Calculated properties

Sb2STe2 in R3m by DFT (LDA) → volume of the unit cell (hexagonal axes) 420.7 Å³, number of formula units Z 3, volume per atom 28.05 Å³
Y5AgSe3S in Cm by DFT-PBEsol → unit cell volume 456.4 Å³, number of atoms in the cell 20